Simulation summary

At the PET-MAD-S 1.6+D3(BJ) (machine-learned potential) level, In<sub>3</sub>Ga<sub>2</sub>AlP<sub>6</sub> (Cm) shows a cell volume V (24 atoms) of 543.5 Å³. According to PBEsol, Be<sub>4</sub>HfTi<sub>3</sub>Si<sub>4</sub> (P2/m) has a unit cell volume (12 atoms) of 153.4 Å³.